Crystal; Symmetry; Theory; Remark; Result
La₈Sb₂Te₄SeS; C2/m; PET-OMat-S (machine-learned potential); -; "conventional cell volume 1043 Å³; number of atoms in the cell 32; volume per atom 32.59 Å³"
AgAu₃Si; Amm2; r2SCAN; -; "conventional cell volume 371.8 Å³; number of atoms in the cell 20"
NaAc₃GeTe₃; Pm-3m; r²SCAN+rVV10; -; "conventional cell volume (Z = 1) 289.5 Å³; volume per atom 36.19 Å³"
NaLiZnSe₂; C2/m; PET-MAD-S 1.6 (machine-learned potential); -; "conventional cell volume 443.2 Å³; number of formula units Z 4"
antifluorite magnesium silicide; -; PET-OMAD-S (machine-learned potential); -; "conventional cell volume (12 atoms) 252.7 Å³; volume per atom 21.06 Å³"
cementite-type Pd₃P; -; PBEsol; -; "conventional cell volume (16 atoms) 228.3 Å³; volume per atom 14.27 Å³"
silica; C222₁; non-SCC DFTB (tight binding); -; "conventional cell volume 333.7 Å³; number of atoms in the cell 24"
Nb₂WAlC₂; P6₃mc; rev-vdW-DF2; -; conventional cell volume (12 atoms) 156.0 Å³
Sc5Ge3; P63/mcm; PET-OMAD-S (machine-learned potential); -; "conventional cell volume 312.7 Å³; number of formula units Z 2"
Ta₈Ni; I4/mmm; SevenNet-l3i5 (machine-learned potential); -; "conventional cell volume 316.4 Å³; number of formula units Z 2"
YSc₂MgN; P4/mmm; r2SCAN; -; conventional cell volume (Z = 1) 99.85 Å³
ordered TiS₀.₂₅Se₁.₇₅; P3m1; r²SCAN+rVV10; -; conventional cell volume (12 atoms) 261.3 Å³
Mg₂Cd₆S₇Se; P3m1; PBEsol; -; "conventional cell volume 394.6 Å³; number of formula units Z 1"
Cd₃Pd₃Zn₂; Immm; r2SCAN; -; "conventional cell volume (Z = 2) 260.4 Å³; volume per atom 16.28 Å³"
ZnPb; R-3m; PET-OMAD-S (machine-learned potential); doubtful: it relaxed to a cell whose proportions differ from the given one's by over 8%; conventional cell volume (hexagonal axes, Z = 3) 141.2 Å³
BaPt₂Zn₂; I4/mmm; PBEsol; -; "conventional cell volume 203.3 Å³; number of formula units Z 2"
NiCo₂HfO₆; R3; r2SCAN; -; "conventional cell volume (hexagonal axes) 299.8 Å³; number of formula units Z 3"
Au₃Ag₄; C2/m; r2SCAN; -; "conventional cell volume (Z = 2) 249.1 Å³; volume per atom 17.79 Å³"
Mn₇NiSi₁₂P; Cc; r2SCAN; -; conventional cell volume (Z = 4) 991.2 Å³
Cs₂CdNiF₆; Fm-3m; r²SCAN+U; -; "conventional cell volume 645.2 Å³; number of formula units Z 4; volume per atom 16.13 Å³"
PbCdSe₂; P-6m2; r²SCAN+rVV10; -; "conventional cell volume 276.8 Å³; number of formula units Z 2"
CaMg₂Ir; Pnma; r2SCAN; -; "conventional cell volume 344.6 Å³; number of formula units Z 4; volume per atom 21.54 Å³"
RuNb₃O₈; Immm; MACE-MPA-0 (machine-learned potential); -; conventional cell volume (24 atoms) 285.9 Å³
strontium carbonate; P2₁/m; r2SCAN; -; "conventional cell volume 133.1 Å³; number of formula units Z 2"